Calculated properties

| Formula | Symmetry | Functional | Electronic part of the relative permittivity after widening the bandgap to that of HSE06 | Total (electronic + ionic) dielectric constant with the gap shifted to that of HSE06 |
|---|---|---|---|---|
| InSiO3 | P-31m | PBEsol, with the gap widened to HSE06's | 3.4 | 7.9 |